Calculated properties

We ran PET-OMat-S (machine-learned potential) on Fe₃Rh₂PtNi₂ (Cm, no. 8) and found that its unit cell volume is 205.5 Å³ and its number of atoms in the cell is 16.

When AlV₃O₉ (C2/c, no. 15) is calculated with DFT (r2SCAN), the unit cell volume is 755.6 Å³ and the number of atoms in the cell is 52.

When Mg₃ZnSi₄N₈ (P1, no. 1) is calculated with PET-OMAD-S (machine-learned potential), the unit cell volume is 169.1 Å³ and the number of formula units Z is 1.

When Pd₆Si (P4/mmm, no. 123) is calculated with DFT (LDA), the unit cell volume is 100.5 Å³, the number of atoms in the cell is 7 and the volume per atom is 14.36 Å³.

We ran DFT (PBEsol) on CuGaOS (P3m1) and found that its unit cell volume is 59.40 Å³ and its number of atoms in the cell is 4.

When tantalum ditelluride (Pa3̄, no. 205) is calculated with DFT (LDA), the unit cell volume (12 atoms) is 309.0 Å³.

We ran DFT (r2SCAN) on Ag₂PtZrO₅ (Pnma, no. 62) and found that its unit cell volume is 477.7 Å³ and its number of formula units Z is 4.

When Cd2Pd6B (Fm-3m) is calculated with DFT (PBEsol), the unit cell volume is 529.3 Å³ and the number of formula units Z is 4.

When iseite (Mn₂Mo₃O₈) is calculated with r2SCAN+U, the unit cell volume (26 atoms) is 300.0 Å³.

When Y₂Rh₄Ga₃Al (P4̄m2, no. 115) is calculated with DFT (r2SCAN), the unit cell volume (10 atoms) is 177.2 Å³.

We ran DFT (r2SCAN) on Pt₃PdGe₂Si₂ (Pm, no. 6) and found that its unit cell volume is 125.8 Å³, its number of atoms in the cell is 8 and its volume per atom is 15.73 Å³.

When Sr₃SnS (Pm3̄m, no. 221) is calculated with CAM-B3LYP, the unit cell volume (5 atoms) is 179.5 Å³.

We ran PET-MAD-S 1.6+D3(BJ) (machine-learned potential) on Cs₃MoO₃H₃ (R3, no. 146) and found that its unit cell volume (hexagonal axes) is 597.5 Å³, its number of atoms in the cell is 30 and its volume per atom is 19.92 Å³.

We ran WC on TaPtAl₂ (I4/mmm, no. 139) and found that its unit cell volume is 124.9 Å³, its number of atoms in the cell is 8 and its volume per atom is 15.61 Å³.

When TlHfS₂Cl (P2₁/m, no. 11) is calculated with BEEF-vdW, the unit cell volume (Z = 2) is 277.9 Å³ and the volume per atom is 27.79 Å³.

We ran DFT (r2SCAN) on YRh₃Zn₂ (Cmmm, no. 65) and found that its unit cell volume is 197.0 Å³ and its number of formula units Z is 2.